Hf3VC4 [I4/mmm, tetragonal]
functional: r²SCAN+SOC
conventional cell volume (Z = 2): 186.2 Å³

CaPdAl [Imma, orthorhombic]
functional: r2SCAN meta-GGA
conventional cell volume (12 atoms): 232.1 Å³
volume per atom: 19.34 Å³